Rb5US6 (C2/m, #12) / r2SCAN+rVV10 / E_hull 70 meV/atom / atomization energy per atom 3.75 eV/atom / density of states at the Fermi level 0.76 per eV per atom / bare linear specific-heat coefficient γ_b 21.6 mJ/(mol K²) / density 3.68 g cm⁻³ / spin-orbit-corrected formation energy per atom -1.383 eV/atom
VTiCN (R3m, #160), under an applied pressure of 5 GPa / PBEsol+DMFT / linear specific heat coefficient γ 4.772 mJ/(mol K²)
Mo2Si3C5 (R3m), -1% biaxial strain in the (0001) plane / PBEsol+DMFT / linear specific heat coefficient γ 10.63 mJ/(mol K²)
Ba2SrLaS4 (P2/m) / r2SCAN+rVV10 / E_hull 27 meV/atom / atomization energy per atom 5.30 eV/atom / density of states at the Fermi level 0.26 per eV per atom / bare linear specific-heat coefficient γ_b 4.88 mJ/(mol K²) / density 4.52 g cm⁻³
Ti–Te–O glass (4.3 at.% Ti, 29 at.% Te and 66.7 at.% O) / r2SCAN+rVV10 (remark: a learned potential made the glass) / phonon entropy at 300 K 2.80 k_B per atom / zero-point energy 62.6 meV/atom
Ba2MnTeO6 (Fm-3m) / r2SCAN+U / vibrational entropy S_vib at T = 50 K 17 J/(mol K) / vibrational entropy S_vib at T = 100 K 66 J/(mol K) / vibrational entropy S_vib at T = 200 K 161 J/(mol K) / vibrational entropy S_vib at T = 298 K 236 J/(mol K) / vibrational entropy S_vib at T = 600 K 391 J/(mol K) / vibrational entropy S_vib at T = 1000 K 514 J/(mol K)
FeRu3Si4 (Im-3m, #229) / GGA-PBEsol / orientation-averaged linear thermal expansion coefficient α_L(300 K) 8.517 ppm/K / Gruneisen gamma at 300 K 2.261 / Cp (300 K) 178.64 J/(mol K) / entropy at 298.15 K 184.40 J/(mol K)
Zr2Pt9Al (P4/mmm, #123) / r²SCAN / E_hull 0.0 meV/atom / atomization energy per atom 6.50 eV/atom / density of states at the Fermi level 0.32 per eV per atom / bare linear specific-heat coefficient γ_b 8.9 mJ/(mol K²) / density 17.26 g cm⁻³ / spin-orbit-corrected formation energy per atom -0.963 eV/atom
Sr2Ti6O13 (C2/m, #12) / r2SCAN+U / vibrational entropy S_vib at T = 50 K 29 J/(mol K) / vibrational entropy S_vib at T = 100 K 101 J/(mol K) / vibrational entropy S_vib at T = 200 K 267 J/(mol K) / vibrational entropy S_vib at T = 298 K 410 J/(mol K) / vibrational entropy S_vib at T = 600 K 724 J/(mol K) / vibrational entropy S_vib at T = 1000 K 981 J/(mol K)
TiTaCo (Fddd, #70) / r²SCAN / E_hull 123 meV/atom / atomization energy per atom 5.94 eV/atom / density of states at the Fermi level 0.96 per eV per atom / bare linear specific-heat coefficient γ_b 6.75 mJ/(mol K²) / density 10.63 g cm⁻³ / spin-orbit-corrected formation energy per atom -0.158 eV/atom
Y3FeAg, (010) slab, roughly 8 angstroms thick, using the ordered phase's crystallographic axes / PBEsol+DMFT / linear specific heat coefficient γ 12.545 mJ/(mol K²)
ScHf2Ti3 (P-62m, #189) / r²SCAN / E_hull 84 meV/atom / atomization energy per atom 5.06 eV/atom / density of states at the Fermi level 0.69 per eV per atom / bare linear specific-heat coefficient γ_b 9.72 mJ/(mol K²) / density 7.52 g cm⁻³ / spin-orbit-corrected formation energy per atom 0.065 eV/atom
Sc2Co3Ga (P63/mmc) / PBEsol+DMFT / linear specific heat coefficient γ 30.810 mJ/(mol K²)
SnTiGe2Te2 (P4mm, #99), +1.2% strain applied along the [001] axis / PBEsol+DMFT / linear specific heat coefficient γ 5.514 mJ/(mol K²)
Ta6S (C2/c) / r²SCAN / heat capacity at constant volume (50 K) 57.4 J/(mol K) / heat capacity at constant volume (100 K) 116.2 J/(mol K) / heat capacity at constant volume (200 K) 153.3 J/(mol K) / heat capacity at constant volume (298 K) 164.5 J/(mol K) / heat capacity at constant volume (600 K) 172.2 J/(mol K) / heat capacity at constant volume (1000 K) 173.6 J/(mol K)
NiPd2Te2 (Ibam, #72) / r²SCAN / vibrational entropy S_vib at T = 50 K 31.0 J/(mol K) / vibrational entropy S_vib at T = 100 K 84.0 J/(mol K) / vibrational entropy S_vib at T = 200 K 158.0 J/(mol K) / vibrational entropy S_vib at T = 298 K 205.5 J/(mol K) / vibrational entropy S_vib at T = 600 K 291.0 J/(mol K) / vibrational entropy S_vib at T = 1000 K 354.5 J/(mol K)
ZrSiC2 (P6_3mc, #186) / GGA-PBEsol / wavenumber of the lowest-lying optical phonon at the Brillouin zone centre (negative if imaginary) 41.94 cm-1 / orientation-averaged linear thermal expansion coefficient α_L(300 K) 2.653 ppm/K / linear thermal expansion coefficient perpendicular to the c axis at 300 K 5.154 ppm/K / linear thermal expansion coefficient parallel to the c axis at 300 K -2.349 ppm/K / Gruneisen gamma at 300 K 0.611 / Cp (300 K) 68.68 J/(mol K)
Sc2Ni3Ge (R-3m, #166) / r²SCAN / E_hull 41 meV/atom / atomization energy per atom 4.94 eV/atom / density of states at the Fermi level 0.50 per eV per atom / bare linear specific-heat coefficient γ_b 7.08 mJ/(mol K²) / density 6.66 g cm⁻³
B19 TiAu martensite / PBEsol+DMFT / linear specific heat coefficient γ 15.578 mJ/(mol K²)
Fr2VI6 (R-3m, #166) / r2SCAN+U+rVV10 / E_hull 54 meV/atom / density of states at the Fermi level 1.20 per eV per atom / bare linear specific-heat coefficient γ_b 25.38 mJ/(mol K²) / density 5.59 g cm⁻³ / spin-orbit-corrected formation energy per atom -1.031 eV/atom
MgRh2Sn2 (P4/mbm, #127) / r²SCAN / E_hull 93 meV/atom / atomization energy per atom 4.27 eV/atom / density of states at the Fermi level 0.23 per eV per atom / bare linear specific-heat coefficient γ_b 2.75 mJ/(mol K²) / density 8.63 g cm⁻³ / spin-orbit-corrected formation energy per atom -0.447 eV/atom
Au6Ga2Sb (C2/m, #12) / r²SCAN / E_hull 78 meV/atom / atomization energy per atom 3.23 eV/atom / density of states at the Fermi level 0.31 per eV per atom / bare linear specific-heat coefficient γ_b 6.57 mJ/(mol K²) / density 13.74 g cm⁻³ / spin-orbit-corrected formation energy per atom -0.033 eV/atom
Sn–In–Zn–Ga–O glass (20.9 at.% Sn, 8.1 at.% In, 4 at.% Zn, 3.7 at.% Ga and 63.4 at.% O) / r2SCAN+rVV10 (remark: a learned potential made the glass) / phonon entropy at 300 K 2.45 k_B per atom / zero-point energy 66.3 meV/atom
MnNi5As (P4/mmm, #123) / PBEsol, harmonic, at constant volume / PBEsol harmonic phonon heat capacity C_V at 298 K 160.3 J/(mol K)